Simulation summary

O2 Sn1 (P6222) by DFT (PBE) => unit cell volume (9 atoms) 208.3 Å³